Simulation summary

CsCl-type SrTe (Pm-3m, No. 221) by HSE06 → unit-cell volume (2 atoms) 67.28 Å³, volume per atom 33.64 Å³
Ru1 Sb6 Y3 (P21/c, No. 14) by r2SCAN+rVV10 → unit-cell volume (Z = 8) 2153 Å³, volume per atom 26.91 Å³
Co3 Fe1 Ni3 Pt1 (P-4m2, No. 115) by PET-OMat-S (machine-learned potential) → unit-cell volume (Z = 1) 92.62 Å³, volume per atom 11.58 Å³
rocksalt AlAs by rSCAN → unit-cell volume 145.0 Å³, number of atoms in the cell 8
Cu2 O3 S1 (P21/c, No. 14) by SevenNet-0 (machine-learned potential) → unit-cell volume 286.5 Å³, number of atoms in the cell 24
S3 Sn1 Te1 V1 (P3m1, No. 156) by rVV10 (remark: doubtful: it relaxed to a cell whose proportions differ from the given one's by over 8%) → unit-cell volume (Z = 1) 138.5 Å³
Mg3 S2 Te1 (P3m1, No. 156) by SevenNet-0 (machine-learned potential) → unit-cell volume (Z = 1) 159.1 Å³
Al3 Ga1 Sb4 (P-4m2, No. 115) by MACE-MPA-0 (machine-learned potential) → unit-cell volume (8 atoms) 238.9 Å³, volume per atom 29.87 Å³
Si6 V1 W2 (Immm, No. 71) by MACE-MPA-0 (machine-learned potential) → unit-cell volume 240.2 Å³, number of atoms in the cell 18, volume per atom 13.34 Å³
Br6 In1 Lu1 Sr1 (P312, No. 149) by PBE → unit-cell volume (9 atoms) 356.1 Å³
Na4W5S20 (P1) by r2SCAN+rVV10 → unit-cell volume (Z = 1) 675.4 Å³
Ge2 Sb2 Sn1 Te6 (R3m, No. 160) by rVV10 → unit-cell volume (hexagonal axes, 33 atoms) 1074 Å³